crystal; symmetry; functional; remark; result
Cs₂NaGaCl₆; Fm-3m; PET-OMAD-S (machine-learned potential); -; volume of the unit cell (Z = 4) 1083 Å³
TaNb₄W; C2/m; PET-MAD-S 1.6 (machine-learned potential); -; "unit cell volume 213.8 Å³; number of formula units Z 2"
CsCd₄P₃; R-3m; r²SCAN; -; "unit cell volume (hexagonal axes) 631.6 Å³; number of atoms in the cell 24"
Pd2AgAu; P2/m; HSE06; -; "cell volume V 64.72 Å³; number of atoms in the cell 4; volume per atom 16.18 Å³"
UTa₄Si₃; C2/m; PBE; -; cell volume V (32 atoms) 541.4 Å³
MgCd3HgO5; P1; PBEsol; -; "volume of the conventional unit cell 154.0 Å³; number of formula units Z 1"
LaAlTiO₅; C2/c; MACE-MPA-0 (machine-learned potential); -; unit cell volume (32 atoms) 409.0 Å³
Mg₅OSe₄; I-4m2; r²SCAN; -; "unit cell volume 440.8 Å³; number of atoms in the cell 20"
Nb24As17S10; Cm; r²SCAN; -; "volume of the conventional unit cell 1789 Å³; number of formula units Z 2; volume per atom 17.54 Å³"
Mn₂₂GaB₆; Fm-3m; r²SCAN; -; "unit cell volume 1283 Å³; number of formula units Z 4"
Ba3PdCd3; C2/m; r²SCAN; -; unit-cell volume (Z = 4) 969.9 Å³
VPd3; Fmmm; PBEsol; -; "unit cell volume 224.7 Å³; number of formula units Z 4"
Li3PS2Se2; Fmm2; PET-OMAD-S (machine-learned potential); doubtful: it relaxed to a cell whose proportions differ from the given one's by over 8%; "volume of the conventional unit cell 596.7 Å³; number of atoms in the cell 32"
Tl2PbI4; C2/m; PBEsol; -; "unit cell volume 596.2 Å³; number of formula units Z 2; volume per atom 42.59 Å³"
LiCeZnAs₂; P3m1; r2SCAN+rVV10; -; cell volume (5 atoms) 107.0 Å³
GeSb3; R-3m; PBEsol; -; volume of the conventional unit cell (hexagonal axes, Z = 6) 655.3 Å³
PbMoF6; R-3; PET-OMat-S (machine-learned potential); -; "unit cell volume (hexagonal axes) 491.7 Å³; number of atoms in the cell 24"
V4TeSe; Imma; BEEF-vdW; -; "unit cell volume 433.3 Å³; number of atoms in the cell 24"
Sc₂ZnP; Amm2; r²SCAN; -; "unit cell volume 143.3 Å³; number of formula units Z 2; volume per atom 17.91 Å³"
KTlCl2; R3m; HSE06; -; conventional cell volume (hexagonal axes, Z = 3) 398.2 Å³
B4As3P; P63mc; HSE06; -; volume of the unit cell (Z = 2) 208.3 Å³
Cu₃Co₉O₁₆; Cm; r2SCAN+U; -; "cell volume V 528.6 Å³; number of atoms in the cell 56"
K₂PbIn₂O₆; C2/m; r²SCAN; -; unit cell volume (22 atoms) 353.5 Å³
Na₂BaFeV₂O₈; P-3m1; PBEsol; -; unit cell volume (14 atoms) 185.3 Å³